{"compound": "keutschite (AgCu₂AsS₄)", "system": "n-type conduction", "method": "HSE06+SOC", "S (600 K, doping 1e+18 cm⁻³) [μV/K]": -533, "S (600 K, doping 1e+19 cm⁻³) [μV/K]": -344, "S (600 K, doping 1e+20 cm⁻³) [μV/K]": -191, "S (600 K, doping 1e+21 cm⁻³) [μV/K]": -80}
{"compound": "strontium calcium gold arsenide SrCaAu₂As₂", "space_group": "P-3m1", "method": "DFT-r2SCAN", "Sr 4d partial density of states at the Fermi level per eV per Sr atom": 0.014, "Ca 3d partial density of states at the Fermi level per eV per Ca atom": 0.012, "Au 5d partial density of states at the Fermi level per eV per Au atom": 0.014, "As 4s partial density of states at the Fermi level per eV per As atom": 0.006, "As 4p partial density of states at the Fermi level per eV per As atom": 0.043}